| Crystal | Method | Adsorption energy of H2O on a metal or metalloid ion [eV] | Adsorption energy of CO on a metal or metalloid ion [eV] | Adsorption energy of CO on a metal or metalloid ion less that of H2O [eV] |
|---|---|---|---|---|
| scheelite strontium tungstate(001) slab | DFT (r2SCAN) | -0.81 | -0.29 | 0.53 |